DFT results

Crystal; Space group; Theory; Remark; Formation energy [eV per atom]; measured
FePt2Co6; C2/m; r2SCAN; -; -0.1; -
Cd3Se2Te; Imm2; rSCAN; doubtful: it includes the strain energy of another functional's geometry; -0.7; -
Zr8Sn4CN3; P-3m1; r2SCAN; -; -1.1; -
Ti8FeCo3In4; P1; HSE06; doubtful: it includes the strain energy of another functional's geometry; -0.1; -
BaYNi10; Pmmm; r2SCAN; -; -0.1; -
NaCd2InS4; Cm; HSE06; -; -0.8; -
La(NO3)3; P2_1/c; r2SCAN+rVV10; -; -1.1; La(NO3)3 (phase not stated): formation enthalpy -1254.4 kJ/mol (298 K)
Ir4Tl4AlB; C2/m; BEEF-vdW; -; 0.1; -